Computed values

Formula	Space group	Theory	Result
Na2Sc2ZrS6	C2/m, No. 12	r2SCAN	hole mass along the b-axis 0.47 m0; hole effective mass along a 0.47 m0; hole effective mass perpendicular to the ab plane 13 m0
Tl2PbCeS4	P2/m, No. 10	r2SCAN+rVV10	hole mass along the b-axis 0.28 m0; m*h (∥ [101]) 0.47 m0; effective mass of holes in a direction inclined at 3° to [10−1] 12 m0